Mg4HgSiB4 (P-6m2) by r²SCAN => principal plasma energy ratio ħω_p,mid/ħω_p,max 1, integrated solar absorptance A_sol of an optically flat surface 30 %, daylight transmittance at a film thickness of 10 nm 36 %, plasmonic quality factor −ε1/ε2 at 633 nm 1.09, R(633 nm) 68 %, difference in reflectivity between polarization directions at a wavelength of 633 nm 41 points
rhombohedral Sb2Se3 by r²SCAN+rVV10 => C11 92.1 GPa, C12 26.2 GPa, C13 19.6 GPa, C33 37.7 GPa, C44 19.3 GPa, C14 -9.5 GPa
Na2K4Si6O15 (C2/c, No. 15), V_O, Wyckoff position 8f (0.14, 0.11, 0.62) by HSE (remark: further charges may be stable) => transition level (0/+2) above Ev 3.13 eV, transition level (0/+2) below Ec 2.86 eV
olivine-type TbNaGeO4, at T = 600 K by r²SCAN => percentage ratio of third-order to harmonic forces under classical thermal sampling 22, percent of heat-carrying phonon scattering due to four-phonon processes 10, percentage of κ_lat carried by phonon coherences 19